Simulation summary

Calculations on As diffusing interstitially in Y2O3 (bixbyite, -1 charge state) with RPA+ on HSE06's orbitals (remark: this method missed its lab check) yield an E_mig for diffusion in three dimensions of 1.18 eV.

With AM05, we obtain for TiCo4Al3 [#139] (remark: doubtful: it includes the strain energy of another functional's geometry) a formation energy per atom of -0.62 eV per atom.

With PBEsol, we obtain for UPSe [#129] (+1.6% uniaxial strain along [001]) a mean transverse normal strain of -0.445 %.

With r2SCAN, we obtain for the 121Sb Mössbauer spectrum of BaPt2Sb2 [P4/nmm] a ⟨δ⟩ relative to InSb of 0.35 mm/s.